{"compound": "CaBi2(O2)(PO4)2", "space_group": "Fdd2", "method": "r²SCAN", "hole effective mass along a [m₀]": 0.65, "m_h* along c [m₀]": 1.8, "effective mass of holes in the b direction [m₀]": 2.1}
{"compound": "KSe2Br4", "space_group": "#1", "method": "r²SCAN+rVV10 shifted to the HSE06 gap", "long-wavelength index of refraction": 2.26, "electronic part of the relative permittivity (ε_el)": 5.13, "index of refraction at 589 nm": 2.51, "long-wavelength birefringence": 0.165, "refractive-index anisotropy at 589 nm": 0.252, "direct absorption edge (α = 1 μm⁻¹) [eV]": 2.67}
{"compound": "ordered Hf0.25Zr0.75O2", "space_group": "#1", "system": "conduction electrons", "method": "r²SCAN + SOC", "S at carrier concentration 1e+18 cm⁻³ and T = 900 K [uV/K]": -845, "S at carrier concentration 1e+19 cm⁻³ and T = 900 K [uV/K]": -647, "S at carrier concentration 1e+20 cm⁻³ and T = 900 K [uV/K]": -448, "S at carrier concentration 1e+21 cm⁻³ and T = 900 K [uV/K]": -253}
{"compound": "Pd5AgP", "space_group": "#123", "method": "r²SCAN", "intrinsic resistivity at 300 K [micro-ohm cm]": 9.7}
{"compound": "Hf4Mn2In5", "space_group": "#10", "method": "r²SCAN + SOC", "anisotropy constant K [MJ/m³]": 0.11, "magnetic anisotropy energy (MAE) [meV per magnetic atom]": 0.075, "magnetic anisotropy field H_K [T]": 1.2, "hardness parameter κ": 1.59, "upper limit of the energy product [kJ/m³]": 11, "spin-only saturation magnetization μ₀M_s [T]": 0.23}
{"compound": "Pd2PtAl2", "space_group": "Cmc21", "method": "r²SCAN", "remark": "elastically unstable", "elastic modulus c44 [GPa]": -30.6, "elastic modulus c55 [GPa]": 62.6, "elastic modulus c66 [GPa]": 45.6}
{"compound": "MgCd3Se4", "space_group": "P-43m", "method": "r²SCAN+rVV10 and r²SCAN", "Fröhlich α (electrons)": 0.509, "polaron binding energy for electrons [meV]": 14, "electron polaron effective mass [m₀]": 0.15, "hole Fröhlich coupling constant": 1.29, "stabilisation energy of the hole polaron [meV]": 35, "effective mass of the hole polaron [m₀]": 1.2}
{"compound": "NH4H2PO3", "space_group": "P21/c", "method": "r²SCAN + SOC", "spin-splitting energy ΔE (VB) [meV]": 0.00, "valence-band spin-splitting coefficient α [eV Å]": 0.00, "CB spin splitting [meV]": 0.00, "CB spin-splitting coefficient α [eV Å]": 0.00}
{"compound": "Ti3Zn4Ga2", "space_group": "C2/m", "method": "r²SCAN", "DOS at E_F [per eV per atom]": 0.47}
{"compound": "SnMoO4", "space_group": "#109", "method": "revTPSS", "DOS within ~0.4 eV of E_F [states/eV per atom]": 0.192, "spin polarization near the Fermi level [%]": 74.72, "largest local spin magnetic moment μ_spin [μ_B]": 1.749}
{"compound": "Ba2AuSe", "space_group": "#59", "method": "r²SCAN+rVV10", "r.m.s. amplitude of vibration of barium parallel to the a axis at 298 K [Å]": 0.121, "root mean square displacement (RMSD) of Ba along the crystallographic b axis at 298 K [Å]": 0.121, "rms displacement of Ba along c at 298 K [Å]": 0.119, "r.m.s. amplitude of vibration of gold parallel to the a axis at 298 K [Å]": 0.140, "root mean square displacement (RMSD) of Au along the crystallographic b axis at 298 K [Å]": 0.142, "rms displacement of Au along c at 298 K [Å]": 0.125}
{"compound": "BaGeSe3", "space_group": "#64", "system": "at 300 K", "method": "r²SCAN+rVV10", "lattice thermal conductivity κ_L in the a direction [W m-1 K-1]": 0.76, "lattice thermal conductivity along [010] [W m-1 K-1]": 0.60, "phonon thermal conductivity parallel to c [W m-1 K-1]": 0.60}
{"compound": "Na2AgCuF8", "space_group": "#2", "method": "r²SCAN shifted to the HSE06 gap", "direct absorption edge (α = 1 μm⁻¹) [eV]": 3.68, "computed excess of the optical onset over the energy gap [eV]": 0.18, "direct absorption edge (α = 10 μm⁻¹) [eV]": 5.04, "direct absorption coefficient at 589 nm [per μm]": 0.00, "limiting efficiency of a 0.5-micrometre-thick solar cell based on the direct absorption spectrum [%]": 0.6}
{"compound": "Pr3AsS5Cl2", "space_group": "#9", "system": "at 600 K", "method": "r²SCAN", "phonon frequency below which 50% of the heat is carried [cm-1]": 33, "phonon frequency below which 90% of the heat is carried [cm-1]": 100}
{"compound": "MgBeSe2", "space_group": "#122", "system": "aluminum substitutional on beryllium, in the growth that favours it most", "method": "r²SCAN with HSE06 band edges", "remark": "further charges may be stable", "formation energy (E_F = E_g/2) [eV]": -0.18}
{"compound": "Li2Ba6AgRe3N12", "space_group": "P21/m", "system": "gap: HSE06", "method": "Meep, on r²SCAN with the gap of HSE06", "mask's best-focus shift between two pitches [nm]": 10.7, "photomask dense-line image contrast [%]": 100}
{"compound": "Zr2HfGeO8", "space_group": "I-4", "method": "HSE", "computed band gap [eV]": 5.93}
{"compound": "AgVF5", "space_group": "#15", "method": "r²SCAN+U", "energy above the ground-state hull [meV per atom]": 0.0, "density ρ [g/cm3]": 4.16}
{"compound": "CuPb2As3", "space_group": "#9", "method": "HSE", "DOS within ~0.4 eV of E_F [states/eV per atom]": 0.115}
{"compound": "C40 TiSi2", "space_group": "#180", "system": "+1.5% uniaxial strain along [1-100]", "method": "r²SCAN", "DOS within ~0.2 eV of E_F [states/eV per atom]": 0.374, "energy difference ΔE with respect to the unstrained lattice [meV per atom]": 3.096, "axial stress under uniaxial loading (tensile positive) [GPa]": 4.591}
{"compound": "Ba4InTaO8", "space_group": "#65", "method": "r²SCAN", "computed band gap [eV]": 3.90}
{"compound": "Al4SnO7", "space_group": "Pmn21", "system": "Si on Al's site, site 4b at 0.12 0.17 0", "method": "r²SCAN with HSE06 band edges", "(0/1+) level relative to the valence band maximum [eV]": 3.85, "(0/1+) level's depth below the conduction band minimum [eV]": 0.82}
{"compound": "Sc6AsSe5 (10-1)", "space_group": "#12", "method": "r²SCAN", "surface energy γ [J/m^2]": 0.55}
{"compound": "cubic BaMoO3 (100) on monoclinic Sc2Si2O7 (110)", "method": "r²SCAN+rVV10", "shortest distance across the interface [Å]": 2.07, "interface dipole Δ [eV]": -0.60}